First-principles data

* Sc5Ru4In (space group P4/mmm): r2SCAN (remark: metallic, and in good metals electrons carry most of the heat) K/μ 2.24, speed of longitudinal sound waves 5.28 km/s, shear sound velocity 2.79 km/s, average sound speed v_avg 3.12 km/s, θ_D 358 K, minimum lattice thermal conductivity 0.90 W/(m K)